(010)-oriented monoclinic CdZn2O3 surface in Cc, no. 9 | HSE06, as a correction to r2SCAN+rVV10 | surface ionization energy (HSE06) 6.56 eV | HSE06 electron affinity of the most stable surface 4.83 eV
MnFe7 in Fm-3m | r²SCAN (remark: without LO-TO splitting) | highest Γ-point phonon frequency 328 cm^-1